Computed values

Al5O3F9 (space group R-3c, No. 167) by r2SCAN meta-GGA → unit cell volume (hexagonal axes, 102 atoms) 998.6 Å³, volume per atom 9.790 Å³
Ca4SnBiH (space group Cmcm) by r2SCAN+rVV10 → unit cell volume 762.4 Å³, number of formula units Z 4, volume per atom 27.23 Å³
Y8GeSi3Se4 (space group R-3m, No. 166) by r2SCAN meta-GGA → unit cell volume (hexagonal axes, 48 atoms) 1199 Å³
AgInTe2 (space group Pmn2_1, No. 31) by SevenNet-0 (machine-learned potential) → cell volume V (Z = 2) 284.0 Å³, volume per atom 35.50 Å³
Ta4Au2CN (space group P-3m1, No. 164) by r2SCAN meta-GGA → cell volume V 117.0 Å³, number of atoms in the cell 8
wurtzite GaP by GFN1-xTB (tight binding) → volume of the conventional unit cell 90.16 Å³, number of atoms in the cell 4
Ni2AgSn2 (space group P3m1, No. 156) by BLYP → conventional cell volume 93.93 Å³, number of formula units Z 1
Ti3V2Hf3 (space group Immm, No. 71) by r2SCAN meta-GGA → unit-cell volume 287.7 Å³, number of atoms in the cell 16